According to HSE06 + SOC, holes in BaZnAsF (space group P4/nmm) has a Seebeck coefficient at 900 K and a carrier concentration of 1e+18 cm⁻³ of 515 μV K⁻¹, a Seebeck coefficient at 900 K and a carrier concentration of 1e+19 cm⁻³ of 457 μV K⁻¹, a Seebeck coefficient at 900 K and a carrier concentration of 1e+20 cm⁻³ of 268 μV K⁻¹ and a Seebeck coefficient at 900 K and a carrier concentration of 1e+21 cm⁻³ of 101 μV K⁻¹.
At the DFT-r2SCAN level, tetragonal Ga4 Ir1 La2 Ni3 (space group #115) shows an EFG Vzz (La) of 0.89 ×10²¹ V/m², an EFG asymmetry (La) of 0.47, an absolute value of eQV_zz/h at the lanthanum nucleus of 4.45 MHz and a La NQR frequency ν_NQR (highest line) of 0.932 MHz.
According to r2SCAN + SOC, 1T-PtS2 (space group P-3m1) (remark: The undoped crystal's own electrons and holes change the coefficient by 10 μV/K or more up to 10¹⁸ per cm³ at 600 K and up to 10¹⁹ at 900 K, and the second set's often at heavier doping and lower temperature too. Those values, of which some even have their sign reversed, hang on the gap, and on giving electrons and holes the same relaxation time. r2SCAN usually makes a gap too narrow. HSE06 gives these bands a gap of 1.30 eV) has a thermoelectric power of the undoped crystal parallel to the a axis at 600 K of -253 μV K⁻¹, a thermoelectric power of the undoped crystal parallel to the a axis at 900 K of -153 μV K⁻¹, a Seebeck coefficient Sc of the undoped material at 600 K of -271 μV K⁻¹ and a Seebeck coefficient Sc of the undoped material at 900 K of -226 μV K⁻¹.
At the DFT-r2SCAN level, orthorhombic O2 Sr1 (space group #63) (ε_[001] = +2.25%, uniaxial) shows a lowest zone-centre optic mode frequency (negative when imaginary) of 91.04 1/cm, an orientationally averaged electronic relative permittivity εr,∞ of 2.668 and a static refractive index n(0) averaged over directions of 1.633.
According to r2SCAN + SOC, conduction electrons in β-Ga2O3 (space group #12) has a Seebeck coefficient at 300 K and a carrier concentration of 1e+18 cm⁻³ of -322 μV K⁻¹, a Seebeck coefficient at 300 K and a carrier concentration of 1e+19 cm⁻³ of -143 μV K⁻¹ and a Seebeck coefficient at 300 K and a carrier concentration of 1e+20 cm⁻³ of -38 μV K⁻¹.
According to DFT-PBEsol, orthorhombic Cu1 Ni1 Sr1 Zn2 (space group #63) has a DOS near EF (about ±0.2 eV) of 0.509 states/eV per atom, a shear modulus (VRH average) of 24.00 GPa, a polycrystalline Young's modulus (Hill) of 64.95 GPa, a Hill-averaged Poisson ratio of 0.353, an aggregate compressional wave velocity VP of 4.052 km s⁻¹ and a shear sound speed (polycrystalline) of 1.931 km s⁻¹.
At the DFT-r2SCAN level, triclinic Cu3 O18 Se6 Tl2 (space group #2) shows an electron effective mass of 6.40 m₀.
At the DFT-r2SCAN level, tetragonal Hf1 Ir9 Ta2 (space group #123) shows a λ at the reflectance dip of 720 nm and a reflectivity at the dip wavelength of 48 %.
At the DFT-r2SCAN level, Nb2C (space group P-3m1) (at 300 K) (remark: metallic, and in good metals electrons carry most of the heat; the lattice part leaves out scattering by electrons, so may be too high) shows an electronic part of the thermal conductivity at 300 K derived from the electrical resistivity via the W–F law of 32 W m-1 K-1, a phonon thermal conductivity (κph) of 170 W m-1 K-1, an isotope-pure lattice thermal conductivity (LTC) of 170 W m-1 K-1, a lattice thermal conductivity κL for 100 nm grains of 55 W m-1 K-1, a thermal diffusivity of the lattice of 74 mm²/s, a CV of 2.32 MJ/(m³ K) and an anharmonic linewidth/frequency (heat-capacity-weighted, %) of 0.11. When Nb2C (hcp, P63/mmc) is measured, the thermal conductivity is 17 W/(m K) (296 K).
At the r2SCAN+U level, Mn(PO4)F (space group P21/c) shows a ΔEf of -2.2 eV/atom.
According to r2SCAN+rVV10, 1L-phosphorene contacted by TaN(110) (remark: the sheet didn't stay whole) has an unrelaxed work of adhesion of 2.602 J/m², a sheet-to-surface distance of 2.413 angstrom, a contact work function of 4.354 eV and a shift of the vacuum level caused by the 2D overlayer of 0.203 eV.
At the DFT-r2SCAN level, recoil-free γ-ray resonance absorption by ruthenium-99 in triclinic Co1 Mn2 N4 Ru1 (space group #1) shows a Ru isomer shift relative to Ru metal of -0.20 mm/s, a Ru quadrupole coupling constant of 0.38 mm/s, an EFG Vzz (Ru) of 4.92 ×10²¹ V/m² and an EFG asymmetry (Ru) of 0.87.
According to DFT-r2SCAN, Hf3Ru2 (space group P4/mmm) has an imaginary part of the interband dielectric function at 3 eV of 16 and an imaginary part of the interband dielectric function at 5 eV of 13.
At the DFT-r2SCAN level, amorphous Si0.8In0.2O1.9 on 4H-SiC (remark: a learned potential made the glass) shows a dielectric film density of 2.867 g/cm3 and an ε∞ of the gate dielectric of 2.352.
According to SevenNet-0 (machine-learned potential), YIn2GaN4 (space group Pm) has a lowest zone-centre optic mode frequency (negative when imaginary) of 78.77 1/cm.
According to DFT-r2SCAN, In2Mo15Se19 (space group R-3c) has an abs. cross section per particle volume (small sphere in water, 400–700 nm) of 7.6 μm²/μm³ and an abs. cross section per particle volume (small sphere in water, 700–1350 nm) of 2.9 μm²/μm³.
According to r2SCAN+rVV10, monoclinic Bi2 O5 Sn2 (space group #4) has a D_calc of 7.93 g/cm3, a ΔE vs. competing phases of 61 meV atom⁻¹ and a crystal binding energy relative to isolated atoms of 4.42 eV/atom.
At the DFT-r2SCAN level, monoclinic Cu2 Li2 S4 Zr1 (space group #12) shows a DOS effective mass md* of the conduction band of 0.69 m₀, an effective density of states at the conduction band edge at 300 K of 1.4e+19 cm^-3, an E_CB2 − E_CB1 of 1.57 eV, an effective mass of a hole (m*h) of 0.94 m₀, a density of states effective mass of holes of 1.8 m₀ and a VB effective density of states at 300 K of 5.9e+19 cm^-3.
At the DFT-r2SCAN level, tetragonal Ge2 Ru1 Sc2 (space group #127) shows a density of electronic states at εF of 0.42 per eV per atom.
According to r2SCAN with HSE06's shift, amorphous zinc indium silicon oxide (In/(Zn+In+Si) = 0.28, Si/(Zn+In+Si) = 0.16) (remark: a learned potential made the glass) has a refractive index at 633 nm of 1.948.
According to PET-MAD-S 1.6 (machine-learned potential), orthorhombic Cu3 Ta1 Ti2 (space group #65) has a volume of 14 Å³/atom.
According to DFT-r2SCAN, orthorhombic Bi1 Li3 O5 Si1 (space group #33) has a B0 of 61 GPa.
According to r2SCAN+rVV10, triclinic C6H8Br2HgN2 (space group #2) has a N 2p PDOS per atom integrated over occupied states of 3.5, an occupied N 2p band centre relative to the VBM of -3.79 eV, a H 1s PDOS per atom integrated over occupied states of 0.7, an occupied H 1s band centre relative to the VBM of -4.97 eV, a Hg 5d PDOS per atom integrated over occupied states of 9.9 and an occupied Hg 5d band centre relative to the VBM of -5.53 eV.
At the DFT-r2SCAN level, orthorhombic Ag2 As1 S4 Tl1 (space group #23) shows an energy separation ΔE to the next valence band of 0.90 eV.